{"formula": "GeTe2", "sg": "I-42d", "case": "electrons", "xc": "r²SCAN with spin–orbit coupling", "remark": "The undoped crystal's own electrons and holes change the coefficient by 10 μV/K or more up to 10¹⁹ per cm³ at 600 K and up to 10¹⁹ at 900 K, and the second set's often at heavier doping and lower temperature too. Those values hang on the gap, and on giving electrons and holes the same relaxation time. r2SCAN usually makes a gap too narrow. HSE06 gives these bands a gap of 0.61 eV", "highest power factor over relaxation time (300 K) [×10¹⁰ W/(m K² s)]": 5.0, "highest power factor over relaxation time (600 K) [×10¹⁰ W/(m K² s)]": 14, "highest power factor over relaxation time (900 K) [×10¹⁰ W/(m K² s)]": 24}
{"formula": "PbPdO2", "sg": "Imma", "case": "electrons", "xc": "r²SCAN with spin–orbit coupling", "remark": "The undoped crystal's own electrons and holes change the coefficient by 10 μV/K or more up to 10²⁰ per cm³ at 300 K, up to 10²⁰ at 600 K and up to 10²⁰ at 900 K, and the second set's often at heavier doping and lower temperature too. Those values, of which some even have their sign reversed, hang on the overlap, and on giving electrons and holes the same relaxation time. r2SCAN can close a real gap. HSE06 gives these bands a gap of 0.94 eV", "highest power factor over relaxation time (with a coefficient of at least 100 microvolt per K, 300 K) [×10¹⁰ W/(m K² s)]": 7.4}
{"formula": "ordered Cd₀.₅Zn₀.₅Te", "sg": "No. 115", "case": "CB electrons", "xc": "HSE06 with spin–orbit coupling", "highest power factor over relaxation time (with a coefficient of at least 100 microvolt per K, 900 K) [×10¹⁰ W/(m K² s)]": 6.5}
{"formula": "TbAgSe2", "sg": "I41md", "case": "electrons", "xc": "r²SCAN with spin–orbit coupling", "remark": "The undoped crystal's own electrons and holes change the coefficient by 10 μV/K or more up to 10¹⁸ per cm³ at 900 K, and the second set's often at heavier doping and lower temperature too. Those values hang on the gap, and on giving electrons and holes the same relaxation time. r2SCAN usually makes a gap too narrow. In the DFT code and without spin-orbit coupling, HSE06 gives these bands a gap of 1.43 eV", "highest power factor over relaxation time (with a coefficient of at least 100 microvolt per K, 300 K) [×10¹⁰ W/(m K² s)]": 2.0}